## CCrN$_5$NbW$_4$ (Pm)
MACE-MPA-0 (machine-learned potential) results
minimum optical phonon frequency ω$_{min}$ at the Γ point (imaginary modes negative): 91.47 1/cm

## YAgS2 (P3m1)
r2SCAN results
minimum optical phonon frequency ω$_{min}$ at the Γ point (imaginary modes negative): 52.99 1/cm

## yttrium boride Y$_2$B (R$\bar{3}$m), in the Y$_2$C lattice
HSE06 results
minimum optical phonon frequency ω$_{min}$ at the Γ point (imaginary modes negative): -192.0 1/cm

## manganese zinc carbide Mn$_3$ZnC (Pm$\bar{3}$m)
HSE06 results
minimum optical phonon frequency ω$_{min}$ at the Γ point (imaginary modes negative): 141.3 1/cm